CsHgSe in Cmcm was studied in r2SCAN, where its unit cell volume equals 458.0 Å³ and its number of formula units Z equals 4.
CeMnNiGe2 in I-4m2 was studied in MACE-MPA-0 (machine-learned potential), where its volume of the unit cell (10 atoms) equals 174.7 Å³ and its volume per atom equals 17.47 Å³.
tetragonal NaGaS2 in I-42d was studied in r2SCAN+rVV10, where its unit cell volume equals 355.4 Å³ and its number of atoms in the cell equals 16.
Within PBE, monoclinic Mn5Zn5B2 in C2 is found to have a unit cell volume (Z = 4) of 601.4 Å³.
Within r2SCAN, hexagonal CaBe3O4 in P-62c is found to have a unit-cell volume (16 atoms) of 155.8 Å³.
Within PBEsol, tetragonal Ba2SnPbO6 in P4/mmm is found to have a volume of the unit cell of 148.4 Å³ and a number of atoms in the cell of 10.
Ag2Ga2Se3S in C2 was studied in HSE06, where its volume of the unit cell (16 atoms) equals 387.5 Å³.
Within MACE-MPA-0 (machine-learned potential), NaCl-type SnSe is found to have a unit cell volume of 221.0 Å³ and a number of formula units Z of 4.
Within r2SCAN+rVV10, W3Te4Se2 in C2/c is found to have a volume of the unit cell of 871.6 Å³, a number of atoms in the cell of 36 and a volume per atom of 24.21 Å³.
trigonal La2SbBr2 in P-3m1 was studied in r2SCAN+D3(BJ), where its unit cell volume (5 atoms) equals 173.7 Å³ and its volume per atom equals 34.73 Å³.
Within r2SCAN, monoclinic La2PdGa in P2_1/m is found to have a unit-cell volume of 214.8 Å³ and a number of formula units Z of 2.
Within PBEsol, tetragonal CoPt7 in I4/mmm is found to have a volume of the conventional unit cell of 232.7 Å³ and a number of atoms in the cell of 16.